{"compound": "Hf3ZrO8", "space_group": "I-42m, tetragonal", "method": "r²SCAN", "band gap's slope at 300 K (by thermal expansion) [meV/K]": -0.03, "band gap's zero point shift (by thermal expansion) [meV]": -11, "band gap's shift at 300 K (by thermal expansion) [meV]": -16}